{"compound": "hexagonal InGd2", "space_group": "P63/mmc, No. 194", "method": "SevenNet-l3i5 (machine-learned potential)", "volume of the conventional unit cell (Z = 2) [Å³]": 175.8}
{"compound": "cubic Zn4ZrY", "space_group": "F-43m, No. 216", "method": "DFT (PBEsol)", "cell volume V (24 atoms) [Å³]": 410.7}
{"compound": "A15 CoV3", "method": "WC", "cell volume [Å³]": 97.03, "number of formula units Z": 2}
{"compound": "orthorhombic MoHfGe", "space_group": "Pnma, No. 62", "method": "DFT (r2SCAN)", "cell volume (12 atoms) [Å³]": 204.8, "volume per atom [Å³]": 17.07}
{"compound": "tetragonal lithium peroxide", "space_group": "P42/mnm, No. 136", "method": "r²SCAN+D3(BJ)-ATM", "cell volume V (8 atoms) [Å³]": 75.36}
{"compound": "B1 gallium nitride", "method": "CHGNet 0.3.0 (machine-learned potential)", "conventional cell volume [Å³]": 78.24, "number of formula units Z": 4}
{"compound": "hexagonal indium monosulfide", "space_group": "P63mc, No. 186", "method": "DFT (PBE)", "unit-cell volume [Å³]": 116.5, "number of atoms in the cell": 4}
{"compound": "cubic perovskite cesium germanium iodide", "method": "DFT (r2SCAN)", "cell volume V [Å³]": 209.7, "number of atoms in the cell": 5}
{"compound": "rhombohedral PbSnGe2", "space_group": "R3m, No. 160", "method": "PET-OMAD-S (machine-learned potential)", "unit cell volume (hexagonal axes, Z = 6) [Å³]": 721.9}
{"compound": "monoclinic Sb2SiS5", "space_group": "P21/c, No. 14", "method": "r²SCAN+rVV10", "unit cell volume [Å³]": 823.0, "number of atoms in the cell": 32}
{"compound": "monoclinic Al3InP2SbAs", "space_group": "Cm, No. 8", "method": "PET-MAD-S 1.6 (machine-learned potential)", "unit-cell volume (16 atoms) [Å³]": 390.3, "volume per atom [Å³]": 24.39}
{"compound": "tetragonal ScCeSb", "space_group": "I4/mmm, No. 139", "method": "DFT (r2SCAN)", "unit cell volume [Å³]": 339.5, "number of formula units Z": 4}
{"compound": "cubic Ba3NF3", "space_group": "Pm-3m, No. 221", "method": "PET-MAD-S 1.6 (machine-learned potential)", "unit cell volume [Å³]": 168.0, "number of atoms in the cell": 7}
{"compound": "monoclinic ZnZrHfN", "space_group": "C2/m, No. 12", "method": "DFT-LDA", "unit cell volume [Å³]": 237.7, "number of formula units Z": 4}
{"compound": "rhombohedral Cd4SSe2Te", "space_group": "R3m, No. 160", "method": "hybrid DFT (HSE06)", "cell volume V (hexagonal axes) [Å³]": 709.6, "number of formula units Z": 3}
{"compound": "GdBC", "space_group": "P-6m2", "method": "DFT (r2SCAN)", "unit cell volume [Å³]": 32.73, "number of atoms in the cell": 3}
{"compound": "Ni8AgAu", "space_group": "P2/m", "method": "EAM (force field)", "cell volume (10 atoms) [Å³]": 123.9, "volume per atom [Å³]": 12.39}
{"compound": "cubic CuPt", "space_group": "Pm-3m, No. 221", "method": "EAM (force field)", "volume of the unit cell (Z = 1) [Å³]": 24.92, "volume per atom [Å³]": 12.46}
{"compound": "MnGa4", "space_group": "Im-3m", "method": "DFT (PBE)", "cell volume V [Å³]": 176.7, "number of formula units Z": 2}
{"compound": "monoclinic AuCuNi6", "space_group": "P2/m, No. 10", "method": "DFT (PBEsol)", "conventional cell volume (8 atoms) [Å³]": 91.46, "volume per atom [Å³]": 11.43}
{"compound": "orthorhombic Pt3FeB2", "space_group": "Fmm2, No. 42", "method": "SevenNet-l3i5 (machine-learned potential)", "remark": "doubtful: it relaxed to a cell whose proportions differ from the given one's by over 8%", "cell volume V [Å³]": 284.5, "number of formula units Z": 4}
{"compound": "tetragonal Sc2Sr3O6", "space_group": "I4/mmm, No. 139", "method": "DFT (r2SCAN)", "volume of the conventional unit cell (22 atoms) [Å³]": 330.0}
{"compound": "Al2TaSbO8", "space_group": "Cm", "method": "DFT (PBEsol)", "unit cell volume (24 atoms) [Å³]": 283.8}
{"compound": "FeCoB8", "space_group": "P2/m", "method": "DFT (r2SCAN)", "cell volume V (Z = 1) [Å³]": 71.70}